Calculated properties

FeInMoO6 (space group P21) was studied in r²SCAN+U, where its energy lowering from the most stable collinear to a spiral spin structure equals 2.4 meV per magnetic atom, its turn angle per unit length of the magnetic spiral equals 211 ° per nm, its pitch length of the magnetic spiral equals 17 Å and its departure from collinearity between the closest mutually rotated neighbouring moments in the spiral equals 82 deg.
Co4Al3Ge (space group Im-3m) was studied in r2SCAN meta-GGA, where its energy lowering from the most stable collinear to a spiral spin structure equals 0.0 meV per magnetic atom, its turn angle per unit length of the magnetic spiral equals 0 ° per nm, its departure from collinearity between the closest mutually rotated neighbouring moments in the spiral equals 0.00 deg and its fraction of the spin-twist energy cost canceled by competing exchange interactions equals 30 %.